Computed values

- CsNdCuTe3 (P21/m): r2SCAN width of the hyperbolic range of photon energy 0.39 eV, chroma C* 10, lightness L* 57, redness a* -1, yellowness b* 10, least plasma energy over polarisations 0.20 eV
- C49 HfGe2: r2SCAN width of the hyperbolic range of photon energy 0.00 eV, chroma C* 3, lightness L* 79.7, redness a* 1, yellowness b* 3, least plasma energy over polarisations 2.45 eV
- Hf2Ni3 (I4/mmm): r²SCAN+rVV10 width of the hyperbolic range of photon energy 0.00 eV, chroma C* 4, lightness L* 73, redness a* -4, yellowness b* 1, least plasma energy over polarisations 3.01 eV
- Na8Cd (I4/mmm): r²SCAN+rVV10 width of the hyperbolic range of photon energy 0.00 eV, chroma C* 1, lightness L* 96, redness a* 0.00, yellowness b* 1, least plasma energy over polarisations 4.46 eV
- RaY2O2 (I4/mmm): r²SCAN+rVV10 width of the hyperbolic range of photon energy 0.00 eV, chroma C* 14, lightness L* 66, redness a* -7, yellowness b* 13, least plasma energy over polarisations 1.15 eV
- Ta5Ge3 (I4/mcm): r2SCAN width of the hyperbolic range of photon energy 0.00 eV, chroma C* 4, lightness L* 76, redness a* -1, yellowness b* 4, least plasma energy over polarisations 3.89 eV
- HfTiIr (I4mm): r2SCAN width of the hyperbolic range of photon energy 0.00 eV, chroma C* 5, lightness L* 81.2, redness a* -4, yellowness b* 3, least plasma energy over polarisations 3.75 eV